Calculated properties

According to PBE, ScInAl2O6 (space group No. 146) has a unit cell volume (hexagonal axes) of 309.0 Å³ and a number of atoms in the cell of 30.